Computed values

We ran DFT-r2SCAN on the 237Np Mössbauer spectrum of NaNpTe2O8 (space group P-1) and found that its neptunium isomer shift referenced to NpAl2 is -75 mm/s, its eQV_zz(Np) is 236.26 mm/s, its zz component of the Np electric-field-gradient tensor in its principal axis system is 121 ×10²¹ V/m² and its EFG asymmetry parameter η at the Np site is 0.10.

When the 237Np Mössbauer spectrum of BaNpTiO6 (space group P-31c) is calculated with DFT-r2SCAN, the neptunium isomer shift referenced to NpAl2 is -60 mm/s.

We ran r2SCAN+rVV10 on the 237Np Mössbauer resonance in LiNpCl6 (space group C2/m, No. 12) and found that its neptunium isomer shift referenced to NpAl2 is -26 mm/s.

When the 237Np Mössbauer resonance in Np(PO4)F (space group Pnma, No. 62) is calculated with DFT-r2SCAN, the neptunium isomer shift referenced to NpAl2 is -6 mm/s.